Li3LaAs2 [P-3m1], (0001) surface
functional: r²SCAN+rVV10
specific surface energy: 0.70 J/m2

vertical SnS₂/HfNCl heterostructure of monolayers
functional: r²SCAN+rVV10 with HSE06 band edges
remark: this method failed a lab check: barrier for holes
band offset VBM(HfNCl) − VBM(SnS₂): -0.086 eV

LiTa₃N₄ [P3̄m1, #164]
functional: r²SCAN
compression modulus: 207 GPa

CuAgZn₆ [Pmm2, #25]
functional: r²SCAN
elastic shear modulus: 49.4 GPa
modulus of elasticity: 129 GPa
Poisson coefficient: 0.30
mass density: 8.37 g/cm3
bulk modulus −V(∂P/∂V): 108 GPa
universal anisotropy index A^U: 0.21

X₁-La₂SiO₅(010) on a half-Heusler DyNiSb(100) substrate
functional: r²SCAN+rVV10 with HSE06 band edges
remark: 4f levels left out
band offset VBM(La₂SiO₅) − VBM(DyNiSb): -3.98 eV
band offset CBM(La₂SiO₅) − CBM(DyNiSb): 1.83 eV

Mg₆In₅Bi [Cmmm, #65]
functional: r²SCAN
average atomic basin volume of magnesium from Bader analysis: 8.5 Å³
average atomic basin volume of indium from Bader analysis: 37.5 Å³
average atomic basin volume of bismuth from Bader analysis: 42.7 Å³

Ti₂RuAu [P4/mmm, #123], (110) surface, film thickness 4.3 Å
functional: r²SCAN+SOC
specific surface energy: 1.78 J/m2

CoMo3 [Immm], +1% uniaxial strain along [001]
functional: r²SCAN+rVV10
cell volume per atom: 14.6 A^3/atom

CuFeTeO6 [P42nm]
functional: r²SCAN+U
Vzz at the Te nucleus: -2.34 ×10²¹ V/m²
quadrupole asymmetry parameter for tellurium: 0.53

BaRhGa₃ [Imma, #74]
functional: r²SCAN
intraband plasma frequency: 2.02 eV
root-mean-square Fermi velocity: 3.19 ×10⁵ m/s
ρλ: 40.9 ×10⁻¹⁶ Ω m²
lowest free-carrier plasma energy: 1.95 eV
largest principal plasma frequency: 2.06 eV
resistivity scaling figure of merit ρλ for the best axis: 39.3 ×10⁻¹⁶ Ω m²

RbPuIrO₆ [C2/m, #12]
functional: r²SCAN+U
DOS at the Fermi level: 0.12 per eV per atom

La2AgSn2 [P4/mbm]
functional: r²SCAN
lanthanum 5d density of states at the Fermi energy per eV per lanthanum atom: 0.94
lanthanum 4f density of states at the Fermi energy per eV per lanthanum atom: 0.061
silver 4d density of states at the Fermi energy per eV per silver atom: 0.068
tin 5s density of states at the Fermi energy per eV per tin atom: 0.010
tin 5p density of states at the Fermi energy per eV per tin atom: 0.26

Pt5Ag [Cmmm]
functional: r²SCAN
mean density of states in a window of roughly ±0.2 eV centred on EF: 1.026 states/eV per atom

RbK₂H₃ [Immm, #71]
functional: r²SCAN
density-of-states mass of conduction electrons: 1.0 m_0
effective density of states for electrons at T = 300 K: 2.7e+19 cm^-3
energy offset of the second conduction band from the first: 0.73 eV
mh*: 1.6 m_0
mh* (DOS): 5.6 m_0
valence band effective density of states Nv at 300 K: 3.3e+20 cm^-3

Cu₃VTe₃Se [R3m, #160], n-type carriers
functional: r²SCAN + SOC
remark: The undoped crystal's own electrons and holes change the coefficient by 10 μV/K or more up to 10¹⁹ per cm³ at 600 K and up to 10²⁰ at 900 K, and the second set's often at heavier doping and lower temperature too. Those values, of which some even have their sign reversed, hang on the gap, and on giving electrons and holes the same relaxation time. r2SCAN usually makes a gap too narrow. HSE06 gives these bands a gap of 1.03 eV
thermopower S with 1e+18 carriers/cm³ at 300 K: -698 uV/K
thermopower S with 1e+19 carriers/cm³ at 300 K: -500 uV/K
thermopower S with 1e+20 carriers/cm³ at 300 K: -306 uV/K
thermopower S with 1e+21 carriers/cm³ at 300 K: -139 uV/K

Ba₂Cu₂ThTe₅ [C2/m, #12]
functional: r²SCAN+rVV10
mass density: 6.66 g/cm3
ΔE vs. competing phases: -9 meV atom⁻¹
cohesive energy (E_coh): 4.46 eV/atom

MgPd₆Cu₂ [P3̄m1, #164]
functional: r²SCAN
palladium 4d density of states at the Fermi energy per eV per palladium atom: 0.94
copper 3d density of states at the Fermi energy per eV per copper atom: 0.38

BiSb₇Te₁₂ [C2/m, #12]
functional: r²SCAN and r²SCAN+rVV10
static relative permittivity: 138.0

Sr₂CaNi₇B₂ [R3̄m, #166]
functional: r²SCAN
bare Drude plasma energy: 2.11 eV
lowest principal unscreened plasma frequency: 1.68 eV
first (lowest) plasmon energy: 9.69 eV
−ε1/ε2 at 633 nm: 0.25
solar energy absorption of an opaque layer: 42 %
visible transmittance T_vis at a film thickness of 10 nm: 31 %

orthorhombic Ag₂SO₄(011) with a tetragonal NbP(101) overlayer
functional: r²SCAN+rVV10 with HSE06 band edges
remark: this method failed a lab check: a barrier's change between two metals on one substrate
Ec − EF at the interface: 0.458 eV
EF − Ev at the interface: 2.71 eV

ZrTi4Zn [P4/mmm]
functional: r²SCAN
remark: metallic, and in good metals electrons carry most of the heat
bulk-to-shear modulus ratio: 2.66
longitudinal sound velocity vL: 5.52 km/s
sound velocity vT (shear mode): 2.76 km/s
Debye-averaged speed of sound: 3.10 km/s
ΘD: 354 K
minimum lattice thermal conductivity κ_min: 0.91 W m-1 K-1

C₁₅H₁₈N₂O₂ [P1̄, #2]
functional: r²SCAN+rVV10
energy above the hull (EAH): 120 meV atom⁻¹
cohesive energy (E_coh): 4.88 eV/atom
mass density: 1.32 g/cm3

BaSr₂SnSe₄ [Imma, #74]
functional: r²SCAN+rVV10 shifted to the HSE06 gap
calculated absorption onset relative to the band gap: 0.07 eV
direct-transition absorption onset at α = 10 × 10⁴ cm⁻¹: 3.13 eV
589 nm absorption coefficient due to k-conserving transitions: 0.00 per μm
ideal solar cell efficiency η (thickness L = 0.5 μm, direct absorption): 11.6 %

ZnV2O6 [Pbcn], interstitial H, in the growth that favours it most
functional: r²SCAN with HSE06 band edges
E_form at the VBM (q = +1): -2.18 eV
E_form at the VBM (q = 0): 0.45 eV

AuSbO₂ [P2₁/m, #11]
functional: LDA
harmonic average of the effective mass of holes over crystal directions: 1.117 m_0
highest Γ-point phonon frequency of the simulation cell: 615.2 cm⁻¹

AcKSe2 [R-3m], -1% biaxial strain in the (0001) plane
functional: GGA-PBEsol
lowest ω_opt(Γ) (< 0 if imaginary): 85.98 cm⁻¹
mean high-frequency relative permittivity: 5.123
direction-averaged n(0): 2.263
linear birefringence (e-ray index minus o-ray index): -0.287

BaSiTeO₆ [P312, #149]
functional: r²SCAN
band gap pressure coefficient: 46.1 meV/GPa
calculated volume deformation potential of the band gap aV: -5.09 eV
calculated aV (lowest direct gap): -5.87 eV
bulk modulus −V(∂P/∂V): 110 GPa

ordered AlP₀.₆Sb₀.₄ [R3m, #160]
functional: GGA-PBEsol
remark: doubtful: the gap is so narrow that the bands may be inverted
average electron effective mass: 0.34 m_0

FeGa2Si [P63/mmc], -1.2% biaxial strain in the (0001) plane
functional: r²SCAN
lowest ω_opt(Γ) (< 0 if imaginary): 105.4 cm⁻¹

AuSe₂ [P2₁/m, #11]
functional: r²SCAN
onset of interband transitions: 0.63 eV
solar energy absorption of an opaque layer: 54 %
visible transmittance T_vis at a film thickness of 10 nm: 22 %
width of the photon-energy range with hyperbolic dispersion: 0.00 eV
mean imaginary part of the interband dielectric function from 800 to 2500 nm: 9.7

ordered In₂Se₀.₅S₀.₅ [Amm2, #38], biaxially strained by +1.5% in the (001) plane
functional: GGA-PBEsol
cell volume per atom: 25.4 A^3/atom

ScLiS₂ [P3m1, #156]
functional: HSE
lowest ω_opt(Γ) (< 0 if imaginary): 166.7 cm⁻¹